Simulation summary

With r²SCAN+rVV10, we obtain for the nickel disilicide (111)/MoSSe monolayer (Se side down) contact a unrelaxed work of separation of 0.381 J/m², a spacing of 3.148 Å, a work function of the contact of 4.560 eV and a change of vacuum level on adding the sheet of 0.655 eV.